DFT results

Crystal  Space group  Case  Functional  Remark  Result
Cr<sub>3</sub>WSi<sub>8</sub>  C222  -  hybrid DFT (HSE06)  -  Hill-averaged shear modulus G<sub>H</sub> 152.0 GPa; E<sub>VRH</sub> 373.4 GPa; frequency of the highest optical mode at Γ in the computed cell 504.1 cm-1; ν<sub>H</sub> 0.228; aggregate compressional wave velocity V<sub>P</sub> 8.125 km s⁻¹; speed of sound (shear waves, polycrystal) 4.822 km s⁻¹
SrSi(PO<sub>4</sub>)<sub>2</sub>  C2/m  -  DFT (r2SCAN)  -  position of the strongest infrared absorption band 991 cm-1; intensity of the strongest infrared line 1845 km/mol; total infrared absorption intensity 9657 km/mol; maximum polar LO phonon wavenumber 1268 cm-1
HgC<sub>12</sub>N<sub>6</sub>H<sub>8</sub>Br<sub>2</sub>  P-1  mobile electrons  r²SCAN + SOC  The undoped crystal's own electrons and holes change the coefficient by 10 μV/K or more up to 10¹⁸ per cm³ at 900 K, and the second set's often at heavier doping and lower temperature too. Those values hang on the gap, and on giving electrons and holes the same relaxation time. r2SCAN usually makes a gap too narrow. HSE06 gives these bands a gap of 2.51 eV  Seebeck coefficient (1e+18 cm⁻³ doping, 600 K) -705 uV/K; Seebeck coefficient (1e+19 cm⁻³ doping, 600 K) -507 uV/K; Seebeck coefficient (1e+20 cm⁻³ doping, 600 K) -308 uV/K; Seebeck coefficient (1e+21 cm⁻³ doping, 600 K) -104 uV/K
Cd<sub>4</sub>BeTe<sub>5</sub>  R3m  -  r²SCAN+rVV10  -  rigidity modulus 15 GPa; modulus of elasticity in tension 40 GPa
Li<sub>2</sub>CrVSe<sub>4</sub>  P2/m  -  r²SCAN + SOC  -  V orbital moment for magnetization along the b axis -0.036 μ_B
Ruddlesden-Popper Ba<sub>2</sub>SnO<sub>4</sub>  I4/mmm  -  DFT (r2SCAN)  -  position of the strongest infrared absorption band 263 cm-1; intensity of the strongest infrared line 1505 km/mol; total infrared absorption intensity 5068 km/mol; maximum polar LO phonon wavenumber 664 cm-1
La0.5Y0.5LuO3/SrSnO3 on La0.5Bi0.5In0.5Lu0.5O3(001)  -  -  a dielectric-dependent hybrid + SOC  -  valence band offset E<sub>v</sub>(La<sub>0.5</sub>Y<sub>0.5</sub>LuO<sub>3</sub>) − E<sub>v</sub>(SrSnO<sub>3</sub>) 0.976 eV; calculated energy gap of La<sub>0.5</sub>Y<sub>0.5</sub>LuO<sub>3</sub> 6.40 eV; calculated energy gap of SrSnO<sub>3</sub> 3.88 eV
Li<sub>2</sub>MgHfSe<sub>4</sub>  P2/m  -  hybrid DFT (HSE06)  -  calculated minimum vertical gap between the valence and conduction bands 1.53 eV; calculated band gap with SOC 1.38 eV; calculated lowest direct bandgap including spin-orbit interaction 1.38 eV
BaLu<sub>2</sub>O<sub>4</sub>  Pnma  vacant oxygen site (Va<sub>O</sub>), 4c site (0.07, 0.25, 0.57)  hybrid DFT (HSE06)  further charges may be stable  zero-phonon energy for hole capture at a centre of charge +1 2.95 eV; lattice relaxation energy for hole capture by the +1 charge state 0.89 eV; ⟨ħω⟩ (h⁺ capture, initial q = +1) 46 meV; Huang–Rhys factor (lower bound) for hole capture in the +1 charge state 19.4; classical barrier for nonradiative hole capture in charge state +1 1.19 eV; luminescence band maximum for radiative capture of a hole by the defect with charge +1 2.06 eV
Ba<sub>2</sub>Ca<sub>2</sub>BiAsO  I4mm  -  r²SCAN+rVV10 shifted to the HSE06 gap  -  n(0) 2.86; electronic dielectric constant 8.19; 589 nm refractive index 3.13; long-wavelength birefringence 0.223; birefringence Δn at 589 nm 0.067; photon energy hν at the 1 per micron onset of direct absorption 0.91 eV
ScRuIr<sub>2</sub>B  P4/mmm  193Ir Mössbauer resonance  DFT (r2SCAN)  -  Ir Mössbauer isomer shift with respect to iridium metal 0.07 mm/s
SrO<sub>2</sub>  P3<sub>1</sub>21  -  r²SCAN+rVV10  -  magnetic moment 0.00 μB per atom